Pb3Zr5Se (P63/mcm)
functional: r²SCAN
unit-cell volume: 402.3 Å³
number of atoms in the cell: 18

Co6V2MnGe3 (Immm)
functional: r²SCAN
unit-cell volume: 281.1 Å³
number of atoms in the cell: 24

Pb4PtSe2Te3 (I4mm)
functional: GGA-PBEsol
unit-cell volume (Z = 2): 567.0 Å³

AlAsSe (Pm)
functional: r2SCAN+rVV10
unit-cell volume (Z = 2): 159.3 Å³

AlN (aluminium nitride) (Fm-3m)
functional: LAK
unit-cell volume (Z = 4): 65.82 Å³

Ge4Sn5SiC6 (Cm)
functional: r²SCAN
unit-cell volume: 542.9 Å³
number of formula units Z: 2

V2MoRu (P4/mmm)
functional: HSE12s
unit-cell volume (4 atoms): 53.90 Å³

ordered Sn0.25Si0.75Te2 (C2)
functional: HSE
unit-cell volume: 872.1 Å³
number of atoms in the cell: 24

MnFe4PtNi4 (P4mm)
functional: r²SCAN
remark: doubtful
unit-cell volume: 120.2 Å³
number of atoms in the cell: 10
volume per atom: 12.02 Å³

AuRuCa2O6 (R3)
functional: MACE-MPA-0 (machine-learned potential)
unit-cell volume (hexagonal axes, 30 atoms): 397.1 Å³

BaO (baria) (F-43m)
functional: r2SCAN+rVV10
unit-cell volume (Z = 4): 205.0 Å³

TiNbMo2N4 (P-6m2)
functional: r2SCAN+SOC
unit-cell volume: 80.98 Å³
number of atoms in the cell: 8
volume per atom: 10.12 Å³